| crystal | symmetry | method | result |
|---|---|---|---|
| Hf4Ta2Ga3C3 | C2/c | r2SCAN | plasma frequency 2.89 eV; rms Fermi velocity 4.21 ×10⁵ m/s; resistivity times mean free path 27.4 ×10⁻¹⁶ Ω m²; lowest plasma frequency 2.32 eV; highest plasma frequency 3.17 eV; resistivity times mean free path along best axis 25.2 ×10⁻¹⁶ Ω m² |
| AlGa$_{12}$Y$_3$ | P4/mmm, no. 123 | r2SCAN | plasma frequency 5.31 eV; rms Fermi velocity 7.63 ×10⁵ m/s; resistivity times mean free path 14.6 ×10⁻¹⁶ Ω m²; lowest plasma frequency 4.20 eV; highest plasma frequency 5.79 eV; resistivity times mean free path along best axis 13.0 ×10⁻¹⁶ Ω m² |
| Zn$_2$Ag$_3$Sc | P6$_3$/mmc, no. 194 | r2SCAN | plasma frequency 5.66 eV; rms Fermi velocity 6.76 ×10⁵ m/s; resistivity times mean free path 10.6 ×10⁻¹⁶ Ω m²; lowest plasma frequency 5.41 eV; highest plasma frequency 6.13 eV; resistivity times mean free path along best axis 9.59 ×10⁻¹⁶ Ω m² |
| Ga$_3$Ge | Fm-3m, no. 225 | r2SCAN | plasma frequency 11.92 eV; rms Fermi velocity 15.7 ×10⁵ m/s; resistivity times mean free path 5.67 ×10⁻¹⁶ Ω m² |
| La4Se3S | Cmmm | r²SCAN+rVV10 | plasma frequency 3.83 eV; rms Fermi velocity 5.16 ×10⁵ m/s; resistivity times mean free path 18.8 ×10⁻¹⁶ Ω m²; lowest plasma frequency 3.34 eV; highest plasma frequency 4.25 eV; resistivity times mean free path along best axis 16.1 ×10⁻¹⁶ Ω m² |
| Mo$_2$Ti$_4$C$_3$P$_3$ | C2/c, no. 15 | r2SCAN | plasma frequency 2.78 eV; rms Fermi velocity 3.29 ×10⁵ m/s; resistivity times mean free path 23.2 ×10⁻¹⁶ Ω m²; lowest plasma frequency 2.47 eV; highest plasma frequency 3.00 eV; resistivity times mean free path along best axis 20.6 ×10⁻¹⁶ Ω m² |
| Ir$_2$VTa | P4/mmm, no. 123 | r2SCAN | plasma frequency 4.95 eV; rms Fermi velocity 4.85 ×10⁵ m/s; resistivity times mean free path 10.6 ×10⁻¹⁶ Ω m²; lowest plasma frequency 4.56 eV; highest plasma frequency 5.13 eV; resistivity times mean free path along best axis 9.87 ×10⁻¹⁶ Ω m² |
| Ni$_7$Zr$_2$ | C2/m, no. 12 | r2SCAN | plasma frequency 3.23 eV; rms Fermi velocity 2.58 ×10⁵ m/s; resistivity times mean free path 13.3 ×10⁻¹⁶ Ω m²; lowest plasma frequency 3.08 eV; highest plasma frequency 3.45 eV; resistivity times mean free path along best axis 11.9 ×10⁻¹⁶ Ω m² |
| Na2CdSn | P63/mmc | r2SCAN | plasma frequency 0.86 eV; rms Fermi velocity 3.41 ×10⁵ m/s; resistivity times mean free path 258 ×10⁻¹⁶ Ω m²; lowest plasma frequency 0.52 eV; highest plasma frequency 0.98 eV; resistivity times mean free path along best axis 193 ×10⁻¹⁶ Ω m² |
| Co$_9$Mg$_2$Y | R-3m, no. 166 | r2SCAN | plasma frequency 3.96 eV; rms Fermi velocity 3.59 ×10⁵ m/s; resistivity times mean free path 14.4 ×10⁻¹⁶ Ω m²; lowest plasma frequency 3.68 eV; highest plasma frequency 4.10 eV; resistivity times mean free path along best axis 12.8 ×10⁻¹⁶ Ω m² |
| Bi$_2$InAg$_2$ | P2$_1$/m, no. 11 | r²SCAN+rVV10 | plasma frequency 5.26 eV; rms Fermi velocity 9.04 ×10⁵ m/s; resistivity times mean free path 17.0 ×10⁻¹⁶ Ω m²; lowest plasma frequency 4.76 eV; highest plasma frequency 5.75 eV; resistivity times mean free path along best axis 14.6 ×10⁻¹⁶ Ω m² |
| Ni$_3$GeP | Cm, no. 8 | r2SCAN | plasma frequency 3.66 eV; rms Fermi velocity 3.56 ×10⁵ m/s; resistivity times mean free path 14.4 ×10⁻¹⁶ Ω m²; lowest plasma frequency 2.98 eV; highest plasma frequency 4.32 eV; resistivity times mean free path along best axis 11.4 ×10⁻¹⁶ Ω m² |